Simulation summary

Formula; Symmetry; Case; Method; Remark; Defect formation energy with EF halfway between the VBM and CBM [eV]
Cu2InGaO4; P-3m1; In on Cu's site, in the growth that favours it most; r2SCAN with HSE06 band edges; further charges may be stable; 2.45
RhSbS3; Pnma; Sn on Sb's site, in the growth that favours it most; r2SCAN with HSE06 band edges; further charges may be stable; 0.27
Ba2GaNbO6; Fm-3m, no. 225; Si_Ga center, defect formation energy minimized over growth conditions; r2SCAN with HSE06 band edges; further charges may be stable; 1.17
norsethite BaMg(CO3)2; R-3c, no. 167; Vac_Ba center, defect formation energy minimized over growth conditions; r2SCAN with HSE06 band edges; further charges may be stable; -0.22
RbCu2VS4; Ama2; Rb on Cu's site, site 4a at 0 0 0.26, in the growth that favours it most; r2SCAN with HSE06 band edges; -; 1.43
RhSnS; P2_1/c, no. 14; Vac_Rh center, defect formation energy minimized over growth conditions; r2SCAN with HSE06 band edges; further charges may be stable; 2.46
TmPtSb; F-43m, no. 216; Te_Sb center, defect formation energy minimized over growth conditions; r2SCAN with HSE06 band edges; -; 0.83
BaPdTe; I4_1md, no. 109; Br_Te center, defect formation energy minimized over growth conditions; r2SCAN+rVV10 with HSE06 band edges; -; 1.56